DFT results

compound; space group; case; functional; result; measured
CoC4N3; R-3c, No. 167; -; r²SCAN+rVV10; V/N 11 Å³ per atom; -
NaCuNb2O6; R3; -; PBEsol; V/N 11 Å³ per atom; -
intermetallic NbFe2; Fd-3m, No. 227; -; r²SCAN; "mass density 8.29 g cm⁻³; cohesion energy 5.27 eV atom⁻¹; density of states at the Fermi level 1.072 per eV per atom"; -
TaAl3; Cmmm; on the lattice of TaW3; PBEsol; "electronic DOS in a window of about ±0.2 eV centered on the Fermi energy 0.457 states/eV per atom; Fermi-surface average of vF 6.719 10⁵ m/s"; -
intermetallic SrLaGa; Cmcm, No. 63; -; PBE; formation energy per atom -0.4 eV atom⁻¹; -
intermetallic CaPdIn2; Cmcm, No. 63; -; PBE; "mass density 6.68 g cm⁻³; E_hull (compound itself excluded from the hull) -49 meV/atom; cohesion energy 3.18 eV atom⁻¹; density of states at the Fermi level 0.44 per eV per atom"; -
rock salt lanthanum phosphide; Fm-3m, No. 225; at 6 GPa; PBEsol; compression modulus 100 GPa; LaP (Fm-3m) at ambient pressure: bulk modulus = 67 GPa
yttrium hexaboride; Pm-3m, No. 221; -; SCAN; formation energy per atom -0.4 eV atom⁻¹; -
Co9O10; P2; -; r²SCAN+U; V/N 12 Å³ per atom; -
Ca2AsCl; R-3m, No. 166; -; PET-OMAD-S (machine-learned potential); V/N 26 Å³ per atom; -
GaN4O4F7; P1, No. 1; -; the Bethe-Salpeter equation (on r²SCAN's bands); "Eb^BSE (lowest singlet exciton) 3.179 eV; exciton energy difference E(S1) − E(T1) 737.2 meV"; -
Gd2Cu2As3O; P4/nmm, No. 129; -; r²SCAN+rVV10; "maximum local magnetic moment 7.04 μ_B; magnetic polarization J 0.00 T; unsigned degree of spin polarisation at EF 0.0 %; energy change from FM to the most stable non-FM ordering -5 meV per magnetic atom"; -